First-principles data

With r2SCAN+rVV10, we obtain for C8H10Cu2F4N4O2 (space group No. 14) a principal component of the electric field gradient at the copper site of -18.8 ×10²¹ V/m², an EFG asymmetry (Cu) of 0.08, a magnitude of CQ(Cu) of 100 MHz, a frequency of the uppermost Cu NQR line of 50.1 MHz, a principal component of the electric field gradient at the oxygen site of -10.5 ×10²¹ V/m² and an EFG asymmetry (O) of 0.70.

Calculations on Na2Ni2O5 (space group No. 1) with r2SCAN+U yield a distance to the convex hull of 67 meV per atom and a mass density of 4.21 g/cm3.

With DFT-r2SCAN, we obtain for ScCu5Sn2 (space group P4/mmm) a principal component of the electric field gradient at the scandium site of 0.30 ×10²¹ V/m², an EFG asymmetry (Sc) of 0.00, a magnitude of CQ(Sc) of 1.61 MHz and a frequency of the uppermost Sc NQR line of 0.345 MHz.

Calculations on the silver indium tungsten oxide(010) surface (space group No. 13) (top layer 4 O, then AgIn, from the bulk band edges) with DFT-HSE06 yield a surface ionization energy of 7.1 eV.

Calculations on ScAlSi2O7 (space group No. 5) (fixed LuAlSi2O7 cell) with DFT-r2SCAN yield an εs of 13.

Calculations on Rb2PuO2Cl4 (space group No. 12) (+1.6% (001) biaxial strain) with mBEEF yield a magnetic moment of 0.2 μB/atom.

With DFT-r2SCAN, we obtain for Sc3Au2Zn7 (space group R-3m) a 3d-projected local density of states at the Fermi level per eV per scandium atom of 1.59, a 5d-projected local density of states at the Fermi level per eV per gold atom of 0.073 and a 3d-projected local density of states at the Fermi level per eV per zinc atom of 0.015.

With DFT-r2SCAN, we obtain for La3Co7C2 (space group No. 166) a resistivity × MFP, worst axis of 106 ×10⁻¹⁶ Ω m².

With DFT-r2SCAN, we obtain for CuZn3O3 (space group Cmc21) a ΔEf of -1.4 eV atom⁻¹.

With r2SCAN + spin-orbit coupling, we obtain for CsNaLiAs (space group P21/m) a spin-splitting energy ΔE (VB) of 0.00 meV, a valence-band spin-splitting coefficient α of 0.00 eV Å, a spin splitting ΔCB of 0.00 meV and a SOC-induced spin-splitting parameter α (conduction band) of 0.00 eV Å.

Calculations on Sc3C2F (space group Immm) with DFT-r2SCAN yield a resistivity × MFP, worst axis of 610 ×10⁻¹⁶ Ω m².

With r2SCAN with HSE06 band edges, we obtain for a niobium substitutional on molybdenum in Na2LuMoO4(PO4) (space group No. 73) (remark: further charges may be stable) a number of unpaired electrons in the +2 charge state of 1, a number of unpaired electrons in the 0 charge state of 1 and a number of unpaired electrons in the -1 charge state of 0.00.